{"compound": "YSc2InN4", "space_group": "I-4m2, No. 119", "system": "ε_biax = -2.4% in the (001) plane", "method": "PBEsol on HSE06 bands + SOC", "spherically averaged electron mobility μn (300 K) [cm2/V·s]": 289.8, "electron mobility (strain-plane average, 300 K) [cm2/V·s]": 404.1, "mobility of electrons along the normal to the strained plane at room temperature [cm2/V·s]": 61.10, "direction-averaged hole drift mobility at room temperature [cm2/V·s]": 127.0, "mean in-plane hole mobility at room temperature (plane of strain) [cm2/V·s]": 189.8, "hole mobility μh normal to the plane of strain at room temperature [cm2/V·s]": 1.400}